Calculated properties

amorphous 67.5HfO₂–32.5La₂O₃ (mol%) by r2SCAN+rVV10 (remark: a learned potential made the glass) → volumetric mass density 7.75 g/cm3